formula	symmetry	method	result
YS	F-43m	PBEsol	volume of the conventional unit cell 220.5 Å³; number of atoms in the cell 8; volume per atom 27.56 Å³
orthorhombic Ti2W3	Fmmm	PBE	conventional cell volume (20 atoms) 323.5 Å³; volume per atom 16.17 Å³
hexagonal NaSrBi	P-62m	r2SCAN+rVV10	cell volume 296.8 Å³; number of formula units Z 3
monoclinic BaSr2S3	C2/c	r2SCAN	unit-cell volume 707.1 Å³; number of formula units Z 4; volume per atom 29.46 Å³
trigonal VSSe	P3m1	PBE+D3(BJ)	unit cell volume (9 atoms) 156.3 Å³; volume per atom 17.36 Å³
monoclinic RaPb5S6	C2/m	r2SCAN+rVV10	conventional cell volume (Z = 2) 667.2 Å³
FeCo2Ni9	P4/mmm	r2SCAN	unit-cell volume (12 atoms) 128.5 Å³; volume per atom 10.70 Å³
hexagonal ZrGe2	P6222	PBEsol	volume of the unit cell 158.5 Å³; number of atoms in the cell 9; volume per atom 17.61 Å³
TaNb3Ga2	Amm2	r2SCAN	volume of the unit cell (12 atoms) 205.0 Å³
monoclinic AsSeBr	P21/m	LDA	unit cell volume (6 atoms) 147.5 Å³
tetragonal AlOF	I4/mmm	r2SCAN	volume of the unit cell (Z = 8) 241.0 Å³
monoclinic AgAuCl4	C2/c	optB86b-vdW	volume of the unit cell (Z = 4) 581.0 Å³; volume per atom 24.21 Å³
monoclinic CoPt2Ni6	C2/m	SevenNet-0 (machine-learned potential)	volume of the conventional unit cell 215.1 Å³; number of formula units Z 2
orthorhombic Sr3RhSi	Amm2	r2SCAN	unit-cell volume (Z = 2) 330.6 Å³; volume per atom 33.06 Å³
monoclinic SiTeS	C2/m	HSE06	unit cell volume (12 atoms) 459.8 Å³
orthorhombic Sc2Se3	Fddd	r2SCAN	unit-cell volume (Z = 16) 1941 Å³